Computed values

| Compound | Symmetry | Theory | Result |
|---|---|---|---|
| cubic CoSe2 | Pa-3 | DFT (r2SCAN) | mean Bader basin volume (Co) 11.1 Å³; mean Bader basin volume (Se) 20.0 Å³ |
| orthorhombic scandium niobium oxide ScNbO4 | Pnc2 | DFT (r2SCAN) | largest longitudinal e 2.46 C/m²; largest longitudinal d 15.2 pC/N; largest shear d 35.8 pC/N; size of hydrostatic d 5.9 pC/N; largest longitudinal g 57.9 mV m/N; largest thickness coupling k2 9.7 % |